Nb$_{8}$V (I4/mmm, tetragonal) by r²SCAN → total magnetic moment 0.00 μB/formula unit
K$_{4}$Ta$_{2}$Se$_{9}$ (Pc, monoclinic) by SCAN → total magnetic moment 0.00 μB/formula unit
MgMnTi(PO$_{4}$)$_{3}$ (Cc, monoclinic) by r2SCAN+U → total magnetic moment 4.00 μB/formula unit
InTaSe$_{2}$ (P6$_{3}$/mmc, hexagonal) by r2SCAN+rVV10 → total magnetic moment 0.00 μB/formula unit
C$_{2}$H$_{4}$O$_{2}$SeS (Pc, monoclinic) by r2SCAN+rVV10 → total magnetic moment 0.00 μB/formula unit
Ga$_{8}$B$_{7}$N$_{7}$Cl$_{24}$ (P1, triclinic) by r²SCAN → total magnetic moment 0.00 μB/formula unit
trimanganese silicide (R-3m, rhombohedral) by r2SCAN+rVV10 (remark: another spin order may be lower) → total magnetic moment 7.22 μB/formula unit
Ag$_{2}$MnCr$_{2}$S$_{6}$ (C2/m, monoclinic) by GGA-PBEsol (remark: other calculations of this phase find no net moment) → total magnetic moment 9.00 μB/formula unit
Fe$_{8}$In (C2/m, monoclinic) by GGA-PBEsol (remark: another spin order may be lower) → total magnetic moment 18.11 μB/formula unit
GeI$_{3}$F (R3m, rhombohedral) by r2SCAN+rVV10 → total magnetic moment 0.00 μB/formula unit
C15 GdFe$_{2}$ by r²SCAN → total magnetic moment 3.36 μB/formula unit
Ca$_{3}$Cr$_{2}$O$_{5}$ (Immm, orthorhombic) by r²SCAN → total magnetic moment 0.00 μB/formula unit